[optB88-vdW] Fe5PtCoNi3 [P4mm] (remark: another spin order may be lower): total magnetic moment = 16.77 μB/formula unit
[r2SCAN meta-GGA] CoNi6Ga [P4/mmm]: total magnetic moment = 5.49 μB/formula unit
[r2SCAN meta-GGA] KNi2As2 [C2/m]: total magnetic moment = 0.00 μB/formula unit
[r2SCAN meta-GGA] chalcopyrite GaAlP2: total magnetic moment = 0.00 μB/formula unit
[r2SCAN meta-GGA] Li5CSe2 [Immm]: total magnetic moment = 0.00 μB/formula unit
[GGA-PBE] CaCo2P2 [I4/mmm]: total magnetic moment = 1.16 μB/formula unit
[HISS] Ir4NiCu5 [P3m1] (remark: another spin order may be lower): total magnetic moment = 2.40 μB/formula unit
[r2SCAN meta-GGA] TaMo2Ga2B4 [P42/mmc]: total magnetic moment = 0.00 μB/formula unit
[r2SCAN meta-GGA] CuGe2P2 [I41/amd]: total magnetic moment = 0.00 μB/formula unit
[HSE06 hybrid DFT] Pt3GeO8 [C2/m]: total magnetic moment = 0.00 μB/formula unit
[PBE+U] Mn3Al2O6 [Cm]: total magnetic moment = 0.00 μB/formula unit
[LDA+U] VH4O2BrCl [Cm] (remark: not the ground state): total magnetic moment = 3.00 μB/formula unit
[r2SCAN meta-GGA] Y7NbSn16 [P-1]: total magnetic moment = 0.00 μB/formula unit
[GGA-PBEsol] InRuO3 [Pnma]: total magnetic moment = 0.88 μB/formula unit
[r2SCAN+rVV10] TlInGaI3 [P21/m]: total magnetic moment = 0.00 μB/formula unit
[HSE06 hybrid DFT] Sc3FeRh2 [P4/mmm] (remark: another spin order may be lower): total magnetic moment = 1.30 μB/formula unit